First-principles data

| formula | symmetry | theory | remark | result | measured |
|---|---|---|---|---|---|
| lanthanum tin selenide La₂SnSe₄ | C2/m | r²SCAN and r²SCAN+rVV10 | - | high-frequency dielectric constant ε∞ 8.25; ionic part of the relative permittivity 51.7; real part of the refractive index 2.87; Δn 0.263; reflectance in the transparent region below the gap 0.234; electronic part of the polarisability (αel) 37.9 Å³ per formula unit | - |
| Y3Fe5O12 | Ia-3d | PBE0 | - | high-frequency dielectric constant ε∞ 4.56 | electronic permittivity 4.84 (garnet) |
| Rb2NaMoF6 | Fm-3m | r²SCAN+U and HSE06 | - | high-frequency dielectric constant ε∞ 2.15; ionic part of the relative permittivity 4.16; real part of the refractive index 1.47; Δn 0.000; reflectance in the transparent region below the gap 0.036; electronic part of the polarisability (αel) 10.6 Å³ per formula unit | - |
| MgZrIrIn intermetallic | F4̄3m | r2SCAN | - | high-frequency dielectric constant ε∞ 18.6; ionic part of the relative permittivity 16.9; real part of the refractive index 4.31; Δn 0.000; reflectance in the transparent region below the gap 0.389; electronic part of the polarisability (αel) 14.6 Å³ per formula unit | - |
| trirutile magnesium antimonate | - | HSE06 | - | high-frequency dielectric constant ε∞ 3.68; real part of the refractive index 1.92; Δn 0.083; reflectance in the transparent region below the gap 0.099; electronic part of the polarisability (αel) 11.4 Å³ per formula unit | refractive index 1.885 (bystromite, at 589 nm) |
| Mg₂GeO₄ (magnesium orthogermanate) | Fd3̄m | HSE06 | - | high-frequency dielectric constant ε∞ 3.10; real part of the refractive index 1.76; Δn 0.000; reflectance in the transparent region below the gap 0.076; electronic part of the polarisability (αel) 6.89 Å³ per formula unit | refractive index 1.768 (spinel, at 589 nm) |
| GaPSe3S | P1 | r²SCAN and r²SCAN+rVV10 | - | high-frequency dielectric constant ε∞ 6.35; ionic part of the relative permittivity 2.70; real part of the refractive index 2.52; Δn 0.097; reflectance in the transparent region below the gap 0.186; electronic part of the polarisability (αel) 22.8 Å³ per formula unit | - |
| copper manganese vanadium oxide CuMnVO₄ | Cmcm | r²SCAN+U and HSE06 | - | high-frequency dielectric constant ε∞ 5.20; ionic part of the relative permittivity 11.0; real part of the refractive index 2.28; Δn 0.287; reflectance in the transparent region below the gap 0.152; electronic part of the polarisability (αel) 11.3 Å³ per formula unit | - |
| cubic perovskite BaPaO₃ | - | PBEsol+U | has imaginary modes | high-frequency dielectric constant ε∞ 4.57; real part of the refractive index 2.14; Δn 0.000; reflectance in the transparent region below the gap 0.132; electronic part of the polarisability (αel) 11.8 Å³ per formula unit; maximum polar-mode LO frequency ωLO 646 cm^-1 | - |
| C₁₂H₈Br₂MnN₄ | Pnnm | HSE06 | - | high-frequency dielectric constant ε∞ 2.82; real part of the refractive index 1.68; Δn 0.240; reflectance in the transparent region below the gap 0.064; electronic part of the polarisability (αel) 32.2 Å³ per formula unit | - |
| PbFe₃(P₂O₇)₂ | P2₁/c | HSE06 | - | high-frequency dielectric constant ε∞ 3.12; real part of the refractive index 1.77; Δn 0.031; reflectance in the transparent region below the gap 0.077; electronic part of the polarisability (αel) 26.0 Å³ per formula unit | - |
| CaFe₄(PO₄)₄ | P1 | r²SCAN+U and HSE06 | - | high-frequency dielectric constant ε∞ 2.60; ionic part of the relative permittivity 3.84; real part of the refractive index 1.61; Δn 0.060; reflectance in the transparent region below the gap 0.055; electronic part of the polarisability (αel) 31.9 Å³ per formula unit | - |